1. rhombohedral CuFe5O8 (space group R-3m): DFT (r2SCAN) atomic volume 10 Å³ per atom
2. 2H-aluminum nitride, +0.75% uniaxial strain parallel to [11-20]: MEAM (force field) energy relative to the unstrained structure 0.326 meV/atom, longitudinal stress in uniaxial tension (+) or compression (−) 1.312 GPa
3. rhombohedral perovskite potassium niobium oxide, -0.75% equibiaxial strain in (0001): DFT-PBE (remark: doubtful) directional harmonic mean hole mass ⟨1/m_h*⟩⁻¹ 1.520 mₑ
4. trigonal Lu2InN3 (space group P-3m1): DFT (r2SCAN) ΔE_f -1.3 eV/atom
5. tetragonal CuCo2O4 (copper cobaltite) (space group I41/amd): r²SCAN+U ΔE_f -1.1 eV/atom
6. SnGeO4, sheet: DFT-PBE ionisation energy 8.4 eV
7. hexagonal CaCuP (space group P63/mmc): DFT (r2SCAN) density 4.07 g/cc, energy above the lowest-energy combination of other phases -133 meV/atom, E_coh 4.12 eV/atom
8. monoclinic Mg7ZnO8 (space group P2/m), As_O center (site 4 of 4), 1 out of 16: DFT (r2SCAN) (remark: doubtful) energy of substitution 11.0 eV